Calculated properties

| Crystal | Space group | Method | Result |
|---|---|---|---|
| Co₂B | I4/mcm, #140 | DFT (r2SCAN) | unit-cell volume (Z = 4) 103.2 Å³ |
| TeO₂ | P2₁2₁2₁, #19 | r²SCAN+rVV10 | unit-cell volume 181.7 Å³; number of atoms in the cell 12 |